Calculated properties

| Compound | Symmetry | Functional | Remark | net magnetic moment [μB per formula unit] |
|---|---|---|---|---|
| CrK2Se2 | Ibam | r2SCAN+rVV10 | not the ground state | 4.0 |